Calculated properties

formula	symmetry	functional	D(E_F) [per eV per atom]
InSn2Bi	#139	r2SCAN+rVV10	0.59
Pd5Se	#12	DFT (r2SCAN)	0.80
Mo4GaSnC2	#187	DFT (r2SCAN)	0.59
La3NiAl5	#189	DFT (r2SCAN)	0.54
La3Pt4As2	#12	DFT (r2SCAN)	0.34
RbRuOsO6	#74	DFT (r2SCAN)	0.22
VS3	P21/m	r2SCAN+rVV10	0.26
YMgCuIn	#216	DFT (r2SCAN)	0.32
UHf3Se8	#12	r2SCAN+rVV10	0.26
Ti2Mo	#62	DFT (r2SCAN)	1.13
Ag3PdF8	#166	DFT (r2SCAN)	0.37
Ca2Zn3AlGe4	P-4m2	DFT (r2SCAN)	0.16
Mg2IrAg	#123	DFT (r2SCAN)	0.28
Zr4NbAl3	#140	DFT (r2SCAN)	0.62
Ta13W3	#38	DFT (r2SCAN)	1.05
Hf2Ir6B	#225	DFT (r2SCAN)	0.34
Sr3ScTi2O9	#164	DFT (r2SCAN)	0.28
AuSb2As2	#12	r2SCAN+rVV10	0.30
WNi5Zn4	P4/mmm	DFT (r2SCAN)	0.40
Sr2Pt3Ga4Sn	P-4m2	DFT (r2SCAN)	0.46
TiIr6Zn5	#71	DFT (r2SCAN)	0.35
Ca2Au4In3	#64	DFT (r2SCAN)	0.39
CaAg5In	#119	DFT (r2SCAN)	0.41
Sc3Au4Al7	C2/m	DFT (r2SCAN)	0.32
VRuIrAl	#216	DFT (r2SCAN)	0.64
LaMn4Si2	#136	DFT (r2SCAN)	0.42
Sc2PtSn2	#12	DFT (r2SCAN)	0.67
Sc2SnS	R-3m	DFT (r2SCAN)	0.60
Pd2Cu6Ge	C2/m	DFT (r2SCAN)	0.30
Mg2Ir	I4/mmm	DFT (r2SCAN)	0.29
Mn3Cr3Te8	R-3m	r2SCAN+rVV10	0.21
Sc4In2O	#139	DFT (r2SCAN)	0.19